{"formula": "tin silicide (Sn₅Si₃)", "sg": "Amm2", "xc": "r2SCAN+SOC", "unit cell volume [Å³]": 464.0, "number of atoms in the cell": 16}